Computed values

Calculations on C14H8N2O8 (P-1) with r2SCAN+rVV10 yield an energy above hull of 184 meV/atom, a cohesive energy of 5.48 eV/atom and a density of 1.78 g/cm³.
Calculations on Ru2Co3 (No. 123) with r²SCAN yield a density of states within about 0.2 eV of the Fermi level of 1.133 states/eV per atom, a spin polarisation near the Fermi level of -21.10 %, a shear modulus (Hill average) of 106.4 GPa, a Young's modulus (Hill average) of 270.3 GPa, an elastic constant C11 of 347.0 GPa and an elastic constant C12 of 94.90 GPa.
Calculations on AlZnHfSc (No. 99) with r²SCAN yield a quadrupole coupling size (Hf) of 536 MHz, a highest NQR line (Hf) of 115 MHz, a field gradient Vzz (Zn) of 1.92 ×10²¹ V/m², a field gradient's asymmetry (Zn) of 0.00, a quadrupole coupling size (Zn) of 5.66 MHz and a highest NQR line (Zn) of 1.70 MHz.
With r²SCAN, we obtain for the (101) surface of Al2Tm3 (No. 136) (Al termination above Tm) a work function of 3.90 eV.
With r2SCAN+rVV10 shifted to the HSE06 gap, we obtain for C28H28Br2N2O12 (No. 2) an onset of direct absorption at 1 per μm of 3.16 eV, a calculated onset above band gap of 0.08 eV, an onset of direct absorption at 10 per μm of 3.16 eV, a direct absorption at 589 nm of 0.00 per μm and an efficiency of an ideal solar cell 0.5 μm thick by direct absorption of 2.9 %.
Calculations on Sr3MnN3 (P63/m) with LDA yield a net magnetic moment of 0.17 μB/atom.
Calculations on the (20-1) surface of V8N (C2/m) with r²SCAN yield a surface energy of 2.79 J/m2.
Calculations on B3 AlSb (110) with a hexagonal WN (0001) overlayer with r2SCAN+rVV10 (remark: this method failed a lab check: work of separation) yield a work of separation of 2.99 J/m².
Calculations on RuRb2ONI5 (No. 62) with r2SCAN+rVV10 yield a net magnetic moment of 0.00 μB/atom.
With r2SCAN+rVV10, we obtain for CaAgK2Br5 (No. 36) a rms displacement along one axis at 298 K (K) of 0.180 Å, a rms displacement along one axis at 298 K (Ag) of 0.280 Å, a rms displacement along one axis at 298 K (Ca) of 0.141 Å and a rms displacement along one axis at 298 K (Br) of 0.161 Å.
Calculations on Laves phase Fe3U2Ge with r2SCAN, with independent particles yield a film's extinction coefficient k at 365 nm of 3.10 and a film's refractive index n at 365 nm of 2.88.
With r2SCAN+rVV10, we obtain for Cmcm NiB(110) on Pnma YScO3(001) a shortest distance across of 1.88 Å and an interface dipole of 0.0462 eV.
With r2SCAN+rVV10, we obtain for C6H2Cl3OTl (No. 15) an elastic constant (C46) of 1.1 GPa.
With r²SCAN, we obtain for Al6Zn2Pd (No. 71) (remark: metallic, and in good metals electrons carry most of the heat) a bulk over shear modulus of 1.87, a longitudinal sound speed of 6.10 km/s, a transverse sound speed of 3.41 km/s, a mean sound speed of 3.80 km/s, a Debye temperature of 438 K and a minimum lattice thermal conductivity of 1.1 W/(m K).
With r²SCAN, we obtain for Nb2AuAl (P4/mmm) an absorption of a small sphere in water (400 to 700 nm) of 15 μm²/μm³ and an absorption of a small sphere in water (700 to 1350 nm) of 4.6 μm²/μm³.
With GGA-PBEsol, we obtain for AuAgNi8La4Sb6 (No. 121) a volume of 19.2 Å³/atom.